DFT results

| crystal | symmetry | theory | remark | result |
|---|---|---|---|---|
| CaHfAs₂O₈ | #119 | DFT-r2SCAN | - | highest phonon frequency ω_max 965 cm-1; highest LO phonon frequency at Γ 960 cm-1; average phonon frequency 405 cm-1; Debye temperature θD from the average phonon frequency 776 K; width of the largest phonon bandgap 209 cm-1; zero-point energy (ZPE) 75.3 meV/atom |
| HoAsSe | #62 | DFT-r2SCAN | may be too low, without LO-TO splitting | highest phonon frequency ω_max 229 cm-1 |
| H₃O₉NdS₂ | #14 | r²SCAN+rVV10 | - | highest phonon frequency ω_max 3314 cm-1; highest LO phonon frequency at Γ 3314 cm-1; average phonon frequency 729 cm-1; Debye temperature θD from the average phonon frequency 1398 K; width of the largest phonon bandgap 1554 cm-1; zero-point energy (ZPE) 135.6 meV/atom |
| BaB5O7F3 | Cmc21 | DFT-r2SCAN | - | highest phonon frequency ω_max 1499 cm-1; highest LO phonon frequency at Γ 1478 cm-1; average phonon frequency 607 cm-1; Debye temperature θD from the average phonon frequency 1165 K; width of the largest phonon bandgap 75 cm-1; zero-point energy (ZPE) 112.9 meV/atom |
| AgGe₂AsSe₆ | #15 | r²SCAN+rVV10 | - | highest phonon frequency ω_max 290 cm-1; highest LO phonon frequency at Γ 288 cm-1; average phonon frequency 140 cm-1; Debye temperature θD from the average phonon frequency 268 K; width of the largest phonon bandgap 8 cm-1; zero-point energy (ZPE) 26.0 meV/atom |
| CrLa₂SbO₇ | #74 | r²SCAN+U | - | highest phonon frequency ω_max 726 cm-1; average phonon frequency 339 cm-1; Debye temperature θD from the average phonon frequency 651 K; width of the largest phonon bandgap 0 cm-1; zero-point energy (ZPE) 63.1 meV/atom; specific heat capacity at constant volume cV (T = 298 K) 0.382 J g⁻¹ K⁻¹ |
| Ti₆C₂N | #136 | DFT-r2SCAN | - | highest phonon frequency ω_max 691 cm-1; average phonon frequency 360 cm-1; Debye temperature θD from the average phonon frequency 691 K; width of the largest phonon bandgap 94 cm-1; zero-point energy (ZPE) 67.0 meV/atom; specific heat capacity at constant volume cV (T = 298 K) 0.529 J g⁻¹ K⁻¹ |
| Ti₇MnSr₇BaO₂₄ | #160 | r²SCAN+U | - | highest phonon frequency ω_max 835 cm-1; average phonon frequency 320 cm-1; Debye temperature θD from the average phonon frequency 614 K; width of the largest phonon bandgap 161 cm-1; zero-point energy (ZPE) 59.6 meV/atom; specific heat capacity at constant volume cV (T = 298 K) 0.524 J g⁻¹ K⁻¹ |
| lithium metaplumbate (Li₂PbO₃) | #15 | DFT-r2SCAN | - | highest phonon frequency ω_max 681 cm-1; highest LO phonon frequency at Γ 681 cm-1; average phonon frequency 296 cm-1; Debye temperature θD from the average phonon frequency 567 K; width of the largest phonon bandgap 0 cm-1; zero-point energy (ZPE) 55.0 meV/atom |
| aragonite-type praseodymium orthoborate | - | DFT-r2SCAN | - | highest phonon frequency ω_max 1403 cm-1; highest LO phonon frequency at Γ 1403 cm-1; average phonon frequency 496 cm-1; Debye temperature θD from the average phonon frequency 951 K; width of the largest phonon bandgap 295 cm-1; zero-point energy (ZPE) 92.2 meV/atom |
| manganese selenophosphate (MnPSe₃) | #12 | r²SCAN+rVV10 | - | highest phonon frequency ω_max 487 cm-1; average phonon frequency 185 cm-1; Debye temperature θD from the average phonon frequency 356 K; width of the largest phonon bandgap 126 cm-1; zero-point energy (ZPE) 34.5 meV/atom; specific heat capacity at constant volume cV (T = 298 K) 0.353 J g⁻¹ K⁻¹ |
| Er₃O₂F₅ | #62 | DFT-r2SCAN | - | highest phonon frequency ω_max 628 cm-1; highest LO phonon frequency at Γ 628 cm-1; average phonon frequency 284 cm-1; Debye temperature θD from the average phonon frequency 544 K; width of the largest phonon bandgap 7 cm-1; zero-point energy (ZPE) 52.8 meV/atom |
| strontium dibromide (SrBr₂) | #85 | r²SCAN+rVV10 | - | highest phonon frequency ω_max 185 cm-1; highest LO phonon frequency at Γ 185 cm-1; average phonon frequency 99 cm-1; Debye temperature θD from the average phonon frequency 189 K; width of the largest phonon bandgap 0 cm-1; zero-point energy (ZPE) 18.3 meV/atom |
| UTm₆O₁₂ | #148 | DFT-r2SCAN | - | highest phonon frequency ω_max 742 cm-1; average phonon frequency 319 cm-1; Debye temperature θD from the average phonon frequency 611 K; width of the largest phonon bandgap 58 cm-1; zero-point energy (ZPE) 59.3 meV/atom; specific heat capacity at constant volume cV (T = 298 K) 0.263 J g⁻¹ K⁻¹ |
| Ba₅PN₅ | #12 | DFT-r2SCAN | - | highest phonon frequency ω_max 812 cm-1; average phonon frequency 276 cm-1; Debye temperature θD from the average phonon frequency 530 K; width of the largest phonon bandgap 187 cm-1; zero-point energy (ZPE) 51.4 meV/atom; specific heat capacity at constant volume cV (T = 298 K) 0.288 J g⁻¹ K⁻¹ |
| α-manganese(II) orthogermanate | - | r²SCAN+U | - | highest phonon frequency ω_max 807 cm-1; highest LO phonon frequency at Γ 807 cm-1; average phonon frequency 343 cm-1; Debye temperature θD from the average phonon frequency 658 K; width of the largest phonon bandgap 144 cm-1; zero-point energy (ZPE) 63.8 meV/atom |
| Cu₅Pd₅B₂ | #216 | DFT-r2SCAN | - | highest phonon frequency ω_max 568 cm-1; average phonon frequency 194 cm-1; Debye temperature θD from the average phonon frequency 372 K; width of the largest phonon bandgap 69 cm-1; zero-point energy (ZPE) 36.1 meV/atom; specific heat capacity at constant volume cV (T = 298 K) 0.314 J g⁻¹ K⁻¹ |
| V₃CuO₈ | #2 | DFT-r2SCAN | - | highest phonon frequency ω_max 988 cm-1; highest LO phonon frequency at Γ 988 cm-1; average phonon frequency 394 cm-1; Debye temperature θD from the average phonon frequency 756 K; width of the largest phonon bandgap 70 cm-1; zero-point energy (ZPE) 73.3 meV/atom |
| germanium(II) sulfide (GeS) | #11 | r²SCAN+rVV10 | - | highest phonon frequency ω_max 327 cm-1; average phonon frequency 183 cm-1; Debye temperature θD from the average phonon frequency 351 K; width of the largest phonon bandgap 0 cm-1; zero-point energy (ZPE) 34.0 meV/atom; specific heat capacity at constant volume cV (T = 298 K) 0.441 J g⁻¹ K⁻¹ |
| Ca5Si2N6 | C2/c | DFT-r2SCAN | - | highest phonon frequency ω_max 945 cm-1; highest LO phonon frequency at Γ 945 cm-1; average phonon frequency 390 cm-1; Debye temperature θD from the average phonon frequency 748 K; width of the largest phonon bandgap 36 cm-1; zero-point energy (ZPE) 72.5 meV/atom |
| AgLaBaSe₂S | #63 | r²SCAN+rVV10 | - | highest phonon frequency ω_max 266 cm-1; average phonon frequency 126 cm-1; Debye temperature θD from the average phonon frequency 241 K; width of the largest phonon bandgap 33 cm-1; zero-point energy (ZPE) 23.3 meV/atom; specific heat capacity at constant volume cV (T = 298 K) 0.251 J g⁻¹ K⁻¹ |
| AlAgCl₅ | #15 | r²SCAN+rVV10 | - | highest phonon frequency ω_max 542 cm-1; highest LO phonon frequency at Γ 542 cm-1; average phonon frequency 186 cm-1; Debye temperature θD from the average phonon frequency 358 K; width of the largest phonon bandgap 83 cm-1; zero-point energy (ZPE) 34.7 meV/atom |
| dihafnium silicide (Hf₂Si) | #140 | DFT-r2SCAN | - | highest phonon frequency ω_max 350 cm-1; average phonon frequency 192 cm-1; Debye temperature θD from the average phonon frequency 368 K; width of the largest phonon bandgap 98 cm-1; zero-point energy (ZPE) 35.7 meV/atom; specific heat capacity at constant volume cV (T = 298 K) 0.178 J g⁻¹ K⁻¹ |
| VAlZnO₄ | #74 | r²SCAN+U | - | highest phonon frequency ω_max 739 cm-1; highest LO phonon frequency at Γ 738 cm-1; average phonon frequency 409 cm-1; Debye temperature θD from the average phonon frequency 785 K; width of the largest phonon bandgap 0 cm-1; zero-point energy (ZPE) 76.1 meV/atom |